First-principles data

compound	space group	system	theory	result
pseudowollastonite-type BaGeO3	-	As substitutional on Ge, at (0.12, 0.46, 0.25), Wyckoff 8f, defect E_form minimized over allowed chemical potentials	r²SCAN with HSE06 band edges	formation energy (EF = Eg/2) 0.30 eV
AuCu2Y3	P-3m1	-	r²SCAN	width of the photon-energy range with hyperbolic dispersion 0.00 eV; ⟨ε2^inter⟩ (800–2500 nm) 30